First-principles data

CdTe3 (I4/mcm) was studied in r²SCAN+rVV10, where its magnetic moment equals 0.00 μB per formula unit.